Calculated properties

Within r²SCAN and r²SCAN+rVV10, In3AsP2 (space group Cc) is found to have a max. polar LO freq. of 340 cm^-1.
Within r²SCAN, the Y-Cd compound YCd2 (space group No. 191) is found to have a principal EFG component Vzz at the Y site of -3.96 ×10²¹ V/m², an Y quadrupolar asymmetry parameter ηQ of 0.00, a principal EFG component Vzz at the Cd site of 13.5 ×10²¹ V/m² and a Cd quadrupolar asymmetry parameter ηQ of 0.00.
CdI2-type PdTe2 was studied in HSE, where its formation energy per atom equals -0.39 eV/atom. In experiments on it, the formation enthalpy is -75.75 kJ/mol (298.15 K, solution calorimetry).
Within r²SCAN+rVV10, C13H10AgF3N4O3S (space group No. 2) is found to have a principal EFG component Vzz at the Ag site of -22.7 ×10²¹ V/m², an Ag quadrupolar asymmetry parameter ηQ of 0.49, a principal EFG component Vzz at the S site of 2.86 ×10²¹ V/m², a S quadrupolar asymmetry parameter ηQ of 0.21, an absolute value of eQV_zz/h at the sulfur nucleus of 4.79 MHz and a frequency of the uppermost S NQR line of 2.42 MHz.
the Hf-Ni-Ga compound HfNi4Ga3 (space group No. 123) was studied in r²SCAN, where its reflectivity at 450 nm equals 46 %, its reflectivity at 550 nm equals 48 %, its reflectivity at 633 nm equals 45 % and its reflectivity at 650 nm equals 45 %.
Within r²SCAN with HSE06 band edges, C_O in CaO2 (calcium oxide) (space group No. 15) (remark: further charges may be stable) is found to have a transition level ε(2+/0) measured from the VBM of 1.59 eV and a transition level ε(2+/0) measured down from the CBM of 3.72 eV.
F on O's site next to interstitial O in HfZrO4 (space group Pc) (an ordered alloy) was studied in HSE (remark: F_O–O_i(-1) has rearranged away from the named sites), where its Eb for F_O• + O_i′′ → (F_O–O_i)′ (positive if bound) equals 0.98 eV.
La2RhIn3 (space group Pmm2) was studied in r²SCAN, where its 5s orbital population per In atom (occupied states) equals 1.1, its mean energy of the filled indium 5s states measured from the Fermi level equals -5.71 eV, its 5p orbital population per In atom (occupied states) equals 2.0 and its mean energy of the filled indium 5p states measured from the Fermi level equals -2.07 eV.
MgV3O(PO4)3 (space group No. 4) was studied in r²SCAN+U shifted to the HSE06 gap, where its calculated absorption onset relative to the band gap equals 0.00 eV, its optical absorption edge at 10 μm⁻¹ (direct transitions only) equals 2.76 eV, its direct contribution to the absorption coefficient at 589 nm equals 0.00 per μm and its ideal solar conversion efficiency of a 0.5 micron thick PV cell without phonon-assisted absorption equals 14.8 %.
Within r²SCAN, the V-Cu-Zn compound VCuZn (space group No. 107) is found to have a V 3d PDOS at EF (states/eV/V atom) of 0.82, a Cu 3d PDOS at EF (states/eV/Cu atom) of 0.099 and a Zn 3d PDOS at EF (states/eV/Zn atom) of 0.010.
C18H16FNO2S2 (space group P-1) was studied in r²SCAN+rVV10, where its calculated smallest direct band-gap energy Eg,dir equals 3.46 eV.
ScWN3 (scandium tungsten nitride) (space group No. 11) was studied in GGA-PBEsol, where its relative permittivity εr (electronic contribution, averaged over directions) equals 8.427 and its orientationally averaged refractive index in the long-wavelength limit equals 2.903.
Within HSE, the Sn_In–V_Zn center in InGaZnO4 (indium gallium zinc oxide) (space group No. 10) (ordered mixed crystal) (remark: Sn_In–v_Zn can rearrange into a lower defect) is found to have a metastable transition level ε(0/-) measured from the VBM of 0.83 eV and a metastable transition level ε(0/-) measured down from the CBM of 2.15 eV.
Within rVV10, K3CdB5O10 (space group No. 14) is found to have a formation energy per atom of -2.36 eV/atom.
Sc3CuAl3Ge2 (scandium copper aluminum germanide) (space group No. 189) was studied in r²SCAN, where its formation energy per atom equals -0.70 eV/atom.
the Ba-Ni-Ir-Ga compound BaNiIrGa (space group No. 160) was studied in r²SCAN, where its plasma frequency equals 2.27 eV, its √⟨v_F²⟩ equals 2.69 ×10⁵ m/s, its ρλ equals 29.8 ×10⁻¹⁶ Ω m², its lowest plasma frequency ωp equals 1.05 eV, its maximum plasma frequency equals 2.68 eV and its product of bulk resistivity and mean free path (ρ0λ) along the optimal axis equals 21.9 ×10⁻¹⁶ Ω m².
Cs3Na3CdBr8 (cesium sodium cadmium bromide) (space group No. 166) was studied in r²SCAN+rVV10, where its conduction-band effective mass equals 0.48 mₑ.
Rb2NaNpCl6 (rubidium sodium neptunium chloride) (space group No. 14) was studied in r²SCAN+rVV10, where its minimum sodium–chlorine bond distance d_min equals 2.73 Å, its minimum neptunium–chlorine bond distance d_min equals 2.73 Å and its minimum rubidium–chlorine bond distance d_min equals 3.28 Å.
Within GGA-PBEsol, Ga4AlP4As (space group No. 44) ((010) in-plane biaxial strain of +0.8%) is found to have a min. optical phonon freq. at Γ (imag. as negative) of 67.13 cm^-1.
Within r²SCAN, Er4Ni13C4 (erbium nickel carbide) (space group No. 65) is found to have an elastic tensor component C44 of 60.7 GPa, an elastic tensor component C55 of 58.0 GPa and an elastic tensor component C66 of 86.2 GPa.
CoPtNi6Si8 (cobalt platinum nickel silicide) (space group No. 6) ((001) in-plane biaxial strain of -3%) was studied in PET-OMat-S (machine-learned potential), where its E_strain equals 16.38 meV atom⁻¹ and its mean in-plane normal stress in the tension-positive convention equals -7.287 GPa.
Within PET-OMat-S (machine-learned potential), Sc5PAs4 (space group Immm) is found to have a compression modulus of 84 GPa.
Within r²SCAN+U, C2/c FeSiO3 clinopyroxene (010) (outermost layer FeO2, subsurface Fe) is found to have an outward relaxation of surface Fe atoms relative to the slab center of -0.25 Å and an outward relaxation of surface O atoms relative to the slab center of -0.07 Å.
RaHgO2 (space group R-3m) was studied in r²SCAN+rVV10, where its energy above the ground-state hull equals 0.0 meV atom⁻¹, its cohesive energy Ec equals 3.72 eV/atom, its mass density equals 7.55 g/cm3 and its SOC-corrected formation energy equals -1.708 eV/atom.